DFT results

r²SCAN gives cubic Sc4Ni7Ge6 (Im-3m) a ΔHf of -0.7 eV per atom.
r²SCAN predicts that YScZr (C2/m) has a ΔHf of 0.1 eV per atom.
TM gives monoclinic HfVS2Se2 (C2/m) (remark: doubtful: it includes the strain energy of another functional's geometry) a ΔHf of -1.1 eV per atom.
r²SCAN+rVV10 predicts that C12H13B2N (P-1) has a ΔHf of 0.0 eV per atom.
r²SCAN predicts that GaSn2Ge (I-42d) has a ΔHf of 0.1 eV per atom.
r²SCAN gives hexagonal EuSi2 (P6/mmm) a ΔHf of -0.5 eV per atom.
HSE06 predicts that trigonal Cd3Zn5S4Se4 (P3m1) has a ΔHf of -0.8 eV per atom.
r²SCAN gives orthorhombic RhBi (Pnma) a ΔHf of -0.2 eV per atom.